Computed values

Calculations on Cl6 Mg1 Na1 V1 (P-31c) with r²SCAN+U shifted to the HSE06 gap yield a threshold energy for direct absorption of 1 per micrometer of 3.03 eV, a theoretical onset energy in excess of the band gap Eg of 0.17 eV, a threshold energy for direct absorption of 10 per micrometer of 4.57 eV, a coefficient of direct absorption for 589 nm light of 0.00 per μm and a photovoltaic efficiency limit of a 0.5 μm film from direct optical transitions of 2.2 %.
Calculations on Bi2 Mg1 (C2/m) with r²SCAN+rVV10 yield a wavelength of the reflectance dip of 410 nm and a reflectance at the dip of 56 %.
Calculations on Ti6NiCu (I4/mmm) with r²SCAN+SOC yield an orbital moment μL of Ni for spins parallel to the a axis of 0.030 μB.
With r²SCAN+rVV10 shifted to the HSE06 gap, we obtain for C9H16N2O3 (P-1) a threshold energy for direct absorption of 1 per micrometer of 5.51 eV, a theoretical onset energy in excess of the band gap Eg of 0.07 eV, a threshold energy for direct absorption of 10 per micrometer of 5.59 eV, a coefficient of direct absorption for 589 nm light of 0.00 per μm and a photovoltaic efficiency limit of a 0.5 μm film from direct optical transitions of 0.0 %.
With r²SCAN+rVV10, we obtain for K1 Rb1 S1 Se1 (P3m1) an energy spacing of the two uppermost valence bands of 0.00 eV.
Calculations on Au1 P1 Sr2 (Fm-3m) with HSE06 hybrid DFT yield a theoretical band gap of 0.96 eV.
With r²SCAN+SOC, we obtain for Br1 Cl6 Rb1 (C2/m) a SOC-induced valence-band spin splitting of 0.00 meV, a valence-band spin-splitting coefficient α of 0.00 eV Å, a spin splitting of the conduction band of 0.00 meV and a conduction-band spin-splitting coefficient α of 0.00 eV Å.
Calculations on a Fm-3m Na2Te(110)/Pnma LaYO3(100) stack with r²SCAN+rVV10 yield an interface separation energy of 0.61 J m⁻², a d_min (film–substrate) of 2.21 angstrom and an interface dipole of 0.00 eV.
With HSE06 hybrid DFT, we obtain for Hf1 Mo1 N2 Zr1 (R3m) an average volume per atom of 12.9 Å^3/atom.
With GLLB-SC, we obtain for C8H26Al2N4 (P-1) (at 3 GPa) a theoretical lowest direct bandgap of 6.743 eV.
With r2SCAN meta-GGA, we obtain for Au1 Fe1 Pd6 (P4/mmm) a worst-axis ρ0λ of 10.8 ×10⁻¹⁶ Ω m² and a charge-current spin polarization Pj of 35 %.
With r2SCAN meta-GGA, we obtain for Ba1 Y1 Zn4 (P6/mmm) a width of the hyperbolic frequency range of 0.05 eV and a mean imaginary dielectric constant ε₂ due to interband transitions at wavelengths of 800 to 2500 nm of 31.
Calculations on Sr2SiO4 (strontium orthosilicate) (I4/mmm) with vdW-DF-C09 yield an average electron effective mass of 0.54 m_0.
With r²SCAN+rVV10 with HSE06 band edges, we obtain for a film of Fm-3m NaCl(100) on P-42m AgIn5Se8(001), fit 2 a VBO (NaCl − AgIn5Se8) of -1.85 eV and a CBO (NaCl − AgIn5Se8) of 3.65 eV.
Calculations on BaGdAgSe2S (Cmcm) with HSE06 hybrid DFT yield a theoretical min. direct gap of 2.60 eV.
With r2SCAN meta-GGA, we obtain for Ca1 Ga2 Sn2 Sr1 (P6_3/mmc) a Fermi-level DOS including spin-orbit effects of 0.24 per eV per atom.
Calculations on the (012) facet of Be1 Cd2 Mg1 S4 (Pc) with r²SCAN+rVV10 yield a surface formation energy of 0.62 J m⁻².
With SOGGA, we obtain for a substitutional Cu impurity at the Au site in Au1 Ca1 Pd1 (C2/m) (1 in 12) (remark: doubtful: it includes the strain energy of another functional's geometry) a ΔE_sub of 0.63 eV.
As measured, Cu2GeS3 (tetragonal) has a density of 4.46 g/cm³ (experimental, not X-ray). Calculations on Cu2GeS3 (copper germanium sulfide) (Imm2) with r2SCAN meta-GGA yield a shear modulus G of 35.8 GPa, a Young's modulus E of 93.8 GPa, a Poisson's coefficient ν of 0.31, a density of 4.47 g/cm^3, a bulk modulus of 81.6 GPa and a universal anisotropy index (5G_V/GR + KV/KR − 6) of 0.91.
With r2SCAN meta-GGA, we obtain for Ga1 Ti12 Zn3 (P4/mmm) an average Bader charge of Ti of 0.54 e, an average Bader charge of Zn of -1.60 e and an average Bader charge of Ga of -1.72 e.
With r²SCAN with HSE06 band edges, we obtain for a vacant Be site in Be1 Cu1 Ga1 Se3 (Cm) (remark: further charges may be stable) an unpaired electron count at charge -1 of 1 and an unpaired electron count at charge -2 of 0.00.
Calculations on TlGaSe2 (thallium gallium diselenide) (I4/mcm) with HSE06+SOC yield an intrinsic electrical conductivity divided by the relaxation time at 600 K of 0.0040 ×10¹⁸ per Ω m s and an intrinsic electrical conductivity divided by the relaxation time at 900 K of 0.073 ×10¹⁸ per Ω m s.
Calculations on hole transport in ilmenite silver antimonate with r²SCAN+SOC (remark: The undoped crystal's own electrons and holes change the coefficient by 10 μV/K or more up to 10¹⁹ per cm³ at 600 K and up to 10²⁰ at 900 K, and the second set's often at heavier doping and lower temperature too. Those values, of which some even have their sign reversed, hang on the gap, and on giving electrons and holes the same relaxation time. r2SCAN usually makes a gap too narrow. HSE06 gives these bands a gap of 1.79 eV) yield a peak τ-scaled power factor σS²/τ at 300 K of 31 ×10¹⁰ W/(m K² s), a peak τ-scaled power factor σS²/τ at 600 K of 40 ×10¹⁰ W/(m K² s) and a peak τ-scaled power factor σS²/τ at 900 K of 38 ×10¹⁰ W/(m K² s).
Calculations on CrSe2 (chromium diselenide) (P-3m1) with r²SCAN+rVV10 yield a theoretical band gap energy Eg of the free-standing monolayer of 0.00 eV.
Calculations on Ca3 Sn3 Zn8 (Immm) with r2SCAN meta-GGA yield a R at λ = 450 nm of 63 %, a R at λ = 550 nm of 63 %, a R at λ = 633 nm of 65 % and a R at λ = 650 nm of 66 %.
Calculations on Cs2 O4 Sn1 Ti1 (Pmmn) with HSE06 hybrid DFT yield a theoretical min. direct gap of 3.87 eV, a theoretical SOC-corrected band gap of 3.80 eV and a theoretical direct band gap with SOC of 3.86 eV.
With r²SCAN+U, we obtain for Mn2 O6 Pa1 (I4/mmm) a maximum spin moment within an atomic sphere of 2.96 μB.
With r²SCAN+SOC, we obtain for Hg2 P4 Si1 Sn1 (I-4) (remark: The undoped crystal's own electrons and holes change the coefficient by 10 μV/K or more up to 10¹⁸ per cm³ at 900 K, and the second set's often at heavier doping and lower temperature too. Those values hang on the gap, and on giving electrons and holes the same relaxation time. r2SCAN usually makes a gap too narrow. HSE06 gives these bands a gap of 1.17 eV) a Seebeck tensor component Saa at 600 K without doping of -454 μV/K, a Seebeck tensor component Saa at 900 K without doping of -300 μV/K, a Seebeck coefficient along c at zero doping and T = 600 K of -411 μV/K and a Seebeck coefficient along c at zero doping and T = 900 K of -264 μV/K.
With r²SCAN with HSE06 band edges, we obtain for Al on Mg's site in antifluorite Mg2Ge (Fm-3m) a (0/1+) defect level above the top of the valence band of 0.50 eV and a (0/1+) defect level below the bottom of the conduction band of 0.01 eV.
With HSE06 hybrid DFT, we obtain for C5H4O3N2S2 (P-1) a theoretical band gap of 3.04 eV.
Calculations on Gd2Si2O7 (gadolinium pyrosilicate) (C2/m) (+1.5% biaxial strain in the (100) plane, other dimensions held) with DD-RSH-CAM yield a net magnetization of 1.27 μB/atom.
With r²SCAN+rVV10, we obtain for In1 P1 Y2 (R-3m) a Vzz(Y) of 1.02 ×10²¹ V/m², an yttrium electric field gradient (EFG) asymmetry parameter of 0.00, a Vzz(In) of -27.3 ×10²¹ V/m², an indium electric field gradient (EFG) asymmetry parameter of 0.00, a magnitude of the In quadrupole coupling constant of 510 MHz and a highest NQR transition frequency for In of 84.9 MHz.